Calculations on Ti₂FeNiSb₂(0001) surface [R3m] (outermost layer Ti, subsurface Fe) with r2SCAN yield a work function φ of 3.50 eV.

Calculations on Cs2CdCrCl6 [I4/mmm] with r²SCAN+U+rVV10 yield a ⟨q_Bader⟩(Cs) of 0.87 e, a ⟨q_Bader⟩(Cd) of 1.22 e, a ⟨q_Bader⟩(Cr) of 1.41 e and a ⟨q_Bader⟩(Cl) of -0.73 e.

Calculations on a F vacancy defect (VF) in SrYF₅ [C2/c] (8f site at (0.24, 0.46, 0.6)) with DD-RSH-CAM (remark: further charges may be stable) yield a charge-state transition level (+/0) referenced to the VBM of 10.38 eV, a charge-state transition level (+/0) under the CBM of 2.80 eV, a charge-state transition level (0/-) referenced to the VBM of 11.07 eV and a charge-state transition level (0/-) under the CBM of 2.11 eV.

Calculations on RbLaMo₂O₈ [P4/nnc] (for T = 300 K) with r2SCAN yield a median phonon mean free path for heat conduction of 10 nm, a median phonon group velocity (heat-carrying modes) of 2.0 km/s and a median heat-carrier lifetime of 5.1 ps.

Calculations on TaWIr₆ [P4/mmm] with r2SCAN yield a N(EF) including spin-orbit coupling of 0.37 per eV per atom and an E_coh with spin-orbit coupling of 7.21 eV atom⁻¹.

With HSE06, we obtain for Hf₃Sn [Pm3̄n] a density of states within about 0.2 eV of the Fermi energy of 0.950 states/eV per atom.

Calculations on Y₂RuGeSi [C2/m] with r2SCAN yield a B0 of 105 GPa.

Calculations on Fr2AgBiCl6 [Fm-3m] with r²SCAN+rVV10 shifted to the HSE06 gap yield a refractive index n (λ → ∞) of 2.00, an electronic part of the relative permittivity (εel) of 3.99, a real refractive index (589 nm) of 2.09, a constringence of 14, a direct optical absorption onset E_onset at 1 μm⁻¹ of 3.84 eV and a computed absorption edge offset above Eg of 1.06 eV.

With r²SCAN+rVV10 shifted to the HSE06 gap, we obtain for RbAg₃HfSe₄ [P4̄3m] a refractive index n (λ → ∞) of 2.24, an electronic part of the relative permittivity (εel) of 5.03, a real refractive index (589 nm) of 2.38, a direct optical absorption onset E_onset at 1 μm⁻¹ of 2.88 eV, a computed absorption edge offset above Eg of 0.78 eV and a direct optical absorption onset E_onset at 10 μm⁻¹ of 3.92 eV.

With r2SCAN, we obtain for ScZr₅Zn₄ [P4/mmm] a Sc magnetic moment of 0.20 μ_B.

With r²SCAN+rVV10 with HSE06 band edges, we obtain for a substitutional Eu impurity at the Bi site (EuBi) in Ba₂BiInS₅ [Cmc2₁] a charge-state transition level (0/-) referenced to the VBM of 1.23 eV and a charge-state transition level (0/-) under the CBM of 1.04 eV.

Calculations on Bi₄Ru₆O₁₉ [P1] with r2SCAN (remark: has imaginary modes) yield a most negative vibrational frequency of the lattice of -11 cm⁻¹.